Computed values

compound	symmetry	functional	result
BaCuCm2O5	P4/mbm	r²SCAN+U	unit cell volume 257.9 Å³; number of atoms in the cell 18
MgZnSnO4	P4122	r²SCAN+rVV10	unit cell volume (Z = 4) 318.1 Å³; volume per atom 11.36 Å³
In2Te2Se	Cc	r2SCAN meta-GGA	volume of the unit cell (20 atoms) 705.2 Å³
Sr2ScTaO6	P2_1/c	PBE0	conventional cell volume (Z = 2) 261.0 Å³; volume per atom 13.05 Å³
Al3N2P	I-4m2	DFT-LDA	volume of the conventional unit cell 155.2 Å³; number of formula units Z 2
PtAl3	P63/mmc	r2SCAN meta-GGA	volume of the unit cell 125.9 Å³; number of formula units Z 2; volume per atom 15.73 Å³
Na2YAsO4	P2/m	MACE-MPA-0 (machine-learned potential)	unit cell volume (Z = 1) 108.0 Å³
W2Cr4GeSi	P4/mmm	r²SCAN+rVV10	cell volume V 104.5 Å³; number of formula units Z 1
ordered CdSe0.5Te0.5	R3m	DFT (PBE)	unit cell volume (hexagonal axes, 12 atoms) 391.8 Å³
Sr2AgMg	Amm2	HSEsol	volume of the conventional unit cell 279.0 Å³; number of formula units Z 2; volume per atom 34.88 Å³
MgY2Ag	P4/mmm	MACE-MPA-0 (machine-learned potential)	unit cell volume 103.3 Å³; number of formula units Z 1
MgMo2Se7	P2_1	r²SCAN+rVV10	volume of the unit cell 1870 Å³; number of atoms in the cell 80